DFT results

At the MACE-MPA-0 (machine-learned potential) level, tetragonal LaAgW2O8 (I-4) (uniaxial strain ∥ [110]: +1%) shows an average volume per atom of 14.6 Å3/atom.
According to r2SCAN + spin-orbit coupling, valence-band holes in triclinic Zr2ON2 (P1) has a peak relaxation-time-normalized power factor at 300 K of 8.6 ×10¹⁰ W/(m K² s), a peak relaxation-time-normalized power factor at 600 K of 13 ×10¹⁰ W/(m K² s) and a peak relaxation-time-normalized power factor at 900 K of 14 ×10¹⁰ W/(m K² s).
At the r2SCAN with HSE06 band edges level, V2H on α-Ga2O3(11-20) (remark: this method failed its lab check) shows a barrier height Φ_Bn of -0.21 eV and a barrier height Φ_Bp of 4.83 eV.
At the r2SCAN+rVV10 level, a-Si0.39La0.31Zr0.3O1.85 (remark: a learned potential made the glass) shows a density of 4.63 g/cm³.
According to r2SCAN+rVV10, orthorhombic Pu2SeS2 (Immm) has an energy above hull (E_hull) of 105 meV per atom, a cohesion energy of 5.23 eV atom⁻¹, a density of 7.05 g/cm³ and a formation enthalpy with spin-orbit coupling of -1.950 eV atom⁻¹.
According to hybrid DFT (HSE06), the (100) surface of MgAg2GeS4 (I-4) (14.1 Å film) has a CBM depth below vacuum of 4.53 eV.
At the r2SCAN+U level, monoclinic KSr2PuO6 (P2_1/c) shows a J_s of 0.071 T.
According to r2SCAN-L, Ca3Al3Si2TaO14 (P321) (remark: doubtful) has an average electron effective mass of 2.43 m0.
According to r2SCAN+rVV10, Cu2ZrSe3 (P21/m) has a hole effective mass along b of 0.32 m0, a hole mass 4° off the c-axis of 14 m0 and a hole effective mass m_h* at 4° from the (100) normal of 17 m0.
At the hybrid DFT (HSE06) level, a silicon–lithium defect pair (SiAl–LiAl) in w-AlN shows a binding energy (energy cost of separating the pair) for p-type limit, E_F = E_v of -0.12 eV, a binding energy (energy cost of separating the pair) for E_F = E_v + E_g/2 of 1.26 eV, a binding energy (energy cost of separating the pair) for n-type limit, E_F = E_c of 1.14 eV and a binding energy (energy cost of separating the pair) for neutral pair from neutral constituents of 5.30 eV.
According to DFT (r2SCAN), tetragonal MnRu2Al3 (P4/mmm) has a bulk elastic modulus of 162 GPa.
At the r2SCAN+rVV10 level, La2OSe2 (Pnma) shows a maximum phonon wavenumber of 451 cm^-1, a highest zone-centre LO frequency of 451 cm^-1, a DOS-weighted average phonon frequency ω_av of 167 cm^-1, a first-moment Debye temperature of 321 K, a largest frequency gap in the phonon band structure of 72 cm^-1 and a zero-point energy of 31.1 meV per atom.
According to r2SCAN+SOC, Sb substituting for Ti in γ-TiAl (P4/mmm) (1 in 16) has an electronic DOS in a window of about ±0.4 eV centered on the Fermi energy of 0.732 states/eV per atom.
At the r2SCAN+rVV10 level, ScGe2(021) (Cmcm) on AgGaS2(101) (I-42d) (remark: this method failed a lab check: work of separation) shows a work of separation of 1.21 J/m^2.
According to DFT (r2SCAN), TaIrAl (I4mm) has a mean interband ε″ (800–2500 nm) of 19.
At the DFT (r2SCAN) level, cubic Nb6RhIr (Pm-3) shows a 400–700 nm absorption cross section per volume of a sphere in water in the small-particle limit of 9.2 μm²/μm³ and a 700–1350 nm absorption cross section per volume of a sphere in water in the small-particle limit of 2.8 μm²/μm³.
At the PET-OMat-S (machine-learned potential) level, TaAlW2Mo2 (I4/mmm) shows a lowest zone-center optical phonon frequency (negative if imaginary) of 72.54 cm^-1.
At the r2SCAN+DMFT at 600 K with a fixed double counting level, tetragonal Fe2CoAl4 (I4/mmm) shows a magnetic-ion PDOS normalized to the total DOS at the poorer DMFT gap edge (0 when the gap is absent or determined by a wide band) of 0.00 % and a DMFT average long-lived local moment per Fe atom of 0.37 Bohr magnetons.
According to DFT (PBEsol), Ru substituting for Ti in TiAl2 (Cmmm) (1 in 12) has a ΔE_sub of 0.48 eV.
According to r2SCAN with HSE06 band edges, an arsenic-on-silicon substitution (AsSi) in chalcopyrite-type BeSiP2 has a spectral width of the emission at T = 300 K (h⁺ capture, initial q = 0) of 0.23 eV.
At the hybrid DFT (HSE06) level, CsCuSe (Cmcm) shows a lowest zone-center optical phonon frequency (negative if imaginary) of 23.15 cm^-1.
According to DFT (r2SCAN), tetragonal Nb14VGa (P4/mmm) has an electric field gradient V_zz at V of 0.22 ×10²¹ V/m², a V-site field-gradient asymmetry parameter of 0.00, a V quadrupolar coupling magnitude of 0.278 MHz, a maximum vanadium nuclear quadrupole resonance (NQR) frequency of 0.059 MHz, an electric field gradient V_zz at Ga of -0.32 ×10²¹ V/m² and a Ga-site field-gradient asymmetry parameter of 0.00.
At the RPA+ on HSE06's orbitals level, Co migration by the interstitial mechanism in Si (diamond-cubic, charge 0, unpaired electrons: 1) shows a ΔE_m for three-dimensional migration of 0.29 eV.
At the r2SCAN + spin-orbit coupling level, tetragonal AgGa2AsSe2 (I-4m2) (remark: The undoped crystal's own electrons and holes change the coefficient by 10 μV/K or more up to 10¹⁹ per cm³ at 600 K and up to 10¹⁹ at 900 K, and the second set's often at heavier doping and lower temperature too. Those values, of which some even have their sign reversed, hang on the gap, and on giving electrons and holes the same relaxation time. r2SCAN usually makes a gap too narrow. HSE06 gives these bands a gap of 0.84 eV) shows a Seebeck coefficient S_a of the undoped material at 300 K of -461 uV/K, a Seebeck coefficient S_a of the undoped material at 600 K of -234 uV/K, a Seebeck coefficient S_a of the undoped material at 900 K of -153 uV/K, a thermopower S (undoped, c direction, 300 K) of -412 uV/K, a thermopower S (undoped, c direction, 600 K) of -216 uV/K and a thermopower S (undoped, c direction, 900 K) of -167 uV/K.